Within PBEsol+DMFT, Ba1 Fe2 Se4 (space group I4/m) (remark: not the ground state) is found to have an electronic specific-heat coefficient γ of 25.235 mJ/(mol K²). Within PBEsol, harmonic, Ge14 Mg13 P1 Sb27 Zn1 (space group P1) (element: P) is found to have a harmonic ZPVE at the GGA-PBEsol level of 28.2 meV/atom, a harmonic lattice entropy at 298 K from PBEsol phonons of 2190 J/(mol K), a P-projected mean phonon frequency from PBEsol of 261 cm^-1 and a PBEsol ⟨F⟩ of P of 139 N/m.